Fe3In (No. 194) by r2SCAN => energy of formation 0.09 eV per atom
NbVO4 (No. 13) by r²SCAN+U => hole mass (at 9° from c) 4.5 m_e, hole mass (along b) 7.2 m_e, hole mass (at 9° from the normal to the bc plane) 11 m_e
TiNb3O6 (R-3), Cl on O's site, site 18f at 0.08 0.24 0.17 by r²SCAN with HSE06 band edges => transition level above valence band (+1/0) 1.26 eV
CdP2 (R3m) by r²SCAN+rVV10 => density 4.473 g/cm³, mean distance to the nearest neighbour 2.546 Å, lattice constant a 3.191 Å, lattice constant c 22.02 Å, mean distance from the Cd site to its 12 nearest neighbours 3.377 Å [experiment: CdP2 (α, Pna21): density = 4.19 g/cm³ (single crystal, directly measured density)]
CsH3PO3F (No. 14) by r²SCAN+rVV10 => mean electron mass 1.10 electron masses
Pd5Al3 (No. 55) by r2SCAN => plasma energy 3.8 eV, root mean square Fermi speed 0.48 ×10⁶ m/s, coupling weighted logarithmic mean phonon energy 14 meV, coupling weighted root mean square phonon energy 19 meV, lambda times mean square phonon energy 95 meV², phonon energy below which half of lambda lies 14 meV
Mg3BiSb (No. 2) by r²SCAN+rVV10 => mean Bader charge (Mg) 1.55 e, mean Bader charge (Bi) -2.30 e, mean Bader charge (Sb) -2.34 e
Ag5Sn (No. 189) by PBEsol => lowest optical phonon at the zone centre (negative if imaginary) 67.48 cm⁻¹
S4O15I2 (No. 1), Se(I) center (site 1 of 2), 25% Se doping by r²SCAN+rVV10 => net spin moment of the cell 1 μB
Co2Sn2Ge (No. 164) by PBEsol => lowest optical phonon at the zone centre (negative if imaginary) 100.1 cm⁻¹
Tl3Ce3PaS8 (No. 166) by r²SCAN+rVV10 => mean Bader basin volume (Tl) 32.0 Å³, mean Bader basin volume (Ce) 20.7 Å³, mean Bader basin volume (Pa) 20.2 Å³, mean Bader basin volume (S) 32.0 Å³
ZnBeS2 (No. 8) by r2SCAN => elastic constant (C11) 172 GPa, elastic constant (C12) 37.8 GPa, elastic constant (C13) 52.2 GPa, elastic constant (C22) 157 GPa, elastic constant (C23) 59.6 GPa, elastic constant (C33) 156 GPa
YGeSb (No. 63) by r2SCAN => reflectance (450 nm) 50 %, reflectance (550 nm) 49 %, reflectance (633 nm) 52 %, reflectance (650 nm) 53 %
Fe2Pt3Ni (C2/m) by EAM (force field) => lowest optical phonon at the zone centre (negative if imaginary) 72.79 cm⁻¹
Sr3Cu2O5 (No. 71), evaluated at temperature T = 600 K by r2SCAN => median free path (heat carriers) 11 nm, median speed (heat carriers) 3.2 km/s, median lifetime (heat carriers) 3.3 ps
AlGePo (No. 166) by r²SCAN+rVV10 => electrons per atom (filled shells, Po 6p) 4.2, band centre from the valence band top (filled shells, Po 6p) -3.22 eV